Calculated properties

With hybrid DFT (HSE06), we obtain for palmierite-type Nb2Ba3O8 a unit cell volume (hexagonal axes) of 682.5 Å³ and a number of formula units Z of 3.
With EAM (force field), we obtain for rhombohedral AgMo (#166) a cell volume V (hexagonal axes) of 104.4 Å³, a number of atoms in the cell of 6 and a volume per atom of 17.41 Å³.
Calculations on CdAsP (P3m1) with DFT (r2SCAN) yield a volume of the conventional unit cell of 61.20 Å³, a number of formula units Z of 1 and a volume per atom of 20.40 Å³.
Calculations on rhombohedral VAg3Sc3S8 (#166) with HISS (remark: doubtful) yield a conventional cell volume (hexagonal axes) of 901.2 Å³ and a number of formula units Z of 3.
With DFT (r2SCAN), we obtain for cubic InNi4Zr (#216) a unit cell volume of 323.0 Å³ and a number of atoms in the cell of 24.
Calculations on TaRuO4 (Cmmm) with DFT (r2SCAN) yield a unit cell volume of 135.6 Å³ and a number of formula units Z of 2.
Calculations on ReTc3 (Pm-3n) with DFT-PBEsol yield a unit cell volume of 115.0 Å³ and a number of atoms in the cell of 8.
Calculations on orthorhombic Ti2LaNaO6 (#63) with DFT (r2SCAN) yield a unit-cell volume (40 atoms) of 462.4 Å³.
Calculations on monoclinic ordered InSn0.25Ge0.75Bi (#8) with DFT-PBEsol yield a volume of the unit cell (24 atoms) of 616.8 Å³.
With DFT-PBEsol, we obtain for orthorhombic GaAlBaSe4 (#40) a unit cell volume (Z = 4) of 790.1 Å³.
With DFT-PBE, we obtain for rhombohedral AlYO3 (#155) a cell volume (hexagonal axes) of 349.3 Å³, a number of formula units Z of 6 and a volume per atom of 11.64 Å³.
With PET-OMAD-S (machine-learned potential), we obtain for SbNb2AsO10 (Pm) a unit cell volume (Z = 1) of 184.7 Å³.
Calculations on Ge2SSe (Pmc21) with rev-vdW-DF2 yield a unit-cell volume of 178.4 Å³ and a number of atoms in the cell of 8.
Calculations on tetragonal Al3Rh2 (#139) with DFT-PBEsol yield a volume of the conventional unit cell of 136.6 Å³, a number of atoms in the cell of 10 and a volume per atom of 13.66 Å³.
With DFT (r2SCAN), we obtain for Cu2SeS (R3m) a cell volume (hexagonal axes, 36 atoms) of 650.9 Å³.
With DFT (r2SCAN), we obtain for hexagonal MoTa2S6 (#193) a unit-cell volume (Z = 2) of 358.0 Å³ and a volume per atom of 19.89 Å³.
With PET-MAD-S 1.6 (machine-learned potential), we obtain for triclinic IrCdRbI2Br2Cl2 (#1) a unit cell volume (9 atoms) of 311.6 Å³ and a volume per atom of 34.63 Å³.
With DFT-PBEsol, we obtain for defect chalcopyrite Al2HgSe4 a volume of the conventional unit cell (14 atoms) of 354.8 Å³.
Calculations on triclinic CuAu2SbO4 (#1) with DFT-PBEsol yield a conventional cell volume of 117.4 Å³ and a number of formula units Z of 1.
Calculations on zinc-blende InAs (F-43m) with DFT-PBE yield a unit cell volume (Z = 4) of 239.7 Å³ and a volume per atom of 29.96 Å³.
With DFT (r2SCAN), we obtain for NpGe3 (Pm-3m) a cell volume V of 76.92 Å³ and a number of atoms in the cell of 4.
Calculations on L12 FePt3 (#221) with optB86b-vdW (remark: not the ground state) yield a unit cell volume (4 atoms) of 58.72 Å³.
With DFT (r2SCAN), we obtain for hexagonal ScLiRb2F6 (#186) a volume of the unit cell (Z = 2) of 298.8 Å³.
Calculations on monoclinic Ga2Ba6TeO12 (#12) with r²SCAN+rVV10 yield a unit cell volume of 652.7 Å³, a number of atoms in the cell of 42 and a volume per atom of 15.54 Å³.